DFT-r2SCAN run on cubic Fe4AlSi3 (Im-3m, No. 229) finished: volume of the conventional unit cell (Z = 2) = 165.8 Å³
r2SCAN+rVV10 run on rhombohedral CuTaO3 (R-3c, No. 167) finished: volume of the conventional unit cell (hexagonal axes, 30 atoms) = 327.6 Å³
DFT-PBE run on tetragonal CoNiSi4 (P4/mmm, No. 123) finished: volume of the conventional unit cell (6 atoms) = 77.96 Å³
r2SCAN+rVV10 run on monoclinic MgCdBe2S4 (Pc, No. 7) finished: volume of the conventional unit cell = 295.7 Å³, number of formula units Z = 2